Simulation summary

crystal  symmetry  method  result
V2FeNi  P4/mmm  r²SCAN  interband ε2 (3 eV) 19; interband ε2 (5 eV) 10
Mn2FeO5  Cmcm  r2SCAN+U  states at the Fermi level 0.13 per eV per atom